Calculated properties

At the LDA level, MnGa4 [Im-3m] (remark: not the ground state) shows a volume of the conventional unit cell (10 atoms) of 162.9 Å³. According to PET-OMat-S (machine-learned potential), Ti6Ir5 [Cmmm] has a volume of the conventional unit cell of 351.3 Å³ and a number of formula units Z of 2. According to CHGNet 0.3.0 (machine-learned potential), Li2SbNbO6 [R-3] has a volume of the conventional unit cell (hexagonal axes, 30 atoms) of 329.4 Å³ and a volume per atom of 10.98 Å³. At the r2SCAN0 level, bismuthyl fluoride (BiOF) [R-3m] shows a volume of the conventional unit cell (hexagonal axes) of 275.4 Å³ and a number of formula units Z of 6. At the PET-OMat-S (machine-learned potential) level, CuAu-I GaAlAs2 shows a volume of the conventional unit cell of 94.71 Å³ and a number of formula units Z of 1. At the MACE-MPA-0+D3(BJ) (machine-learned potential) level, AlInGa2Zn2O8 [C2/m] shows a volume of the conventional unit cell of 306.6 Å³ and a number of atoms in the cell of 28. According to r2SCAN, Sr5Ta4O15 [P-3m1] has a volume of the conventional unit cell of 320.2 Å³ and a number of formula units Z of 1. At the r2SCAN level, Y5In2O2 [Imma] shows a volume of the conventional unit cell of 852.1 Å³, a number of formula units Z of 4 and a volume per atom of 23.67 Å³. At the r2SCAN level, CaDyTe2 [P4/mmm] shows a volume of the conventional unit cell (4 atoms) of 120.7 Å³. At the MACE-MPA-0 (machine-learned potential) level, K2ScInCl6 [R-3] shows a volume of the conventional unit cell (hexagonal axes) of 970.6 Å³ and a number of formula units Z of 3. According to r2SCAN+rVV10, PbZrO4 [I41/a] has a volume of the conventional unit cell of 289.9 Å³ and a number of formula units Z of 4. At the r2SCAN+rVV10 level, K2AgU3Se8 [Cm] shows a volume of the conventional unit cell (28 atoms) of 902.2 Å³.